First-principles data

Formula, Space group, Functional, Spin-splitting energy ΔE (VB) [meV], Valence-band linear Rashba/Dresselhaus spin-splitting coefficient [eV Å], SOC-induced conduction-band spin splitting [meV], Conduction-band spin-splitting coefficient α [eV Å]
Ta2Rh2GaSb, I-42d, r2SCAN + spin-orbit coupling, 10, 0.23, 0.00, 0.10
AuScSnSeS2, Cmcm, r2SCAN + spin-orbit coupling, 0.00, 0.00, 0.00, 0.00
C16H14N6O, P-1, r2SCAN + spin-orbit coupling, 0.00, 0.00, 0.00, 0.00
LiSi2BO6, Ibam, r2SCAN + spin-orbit coupling, 0.00, 0.00, 0.00, 0.00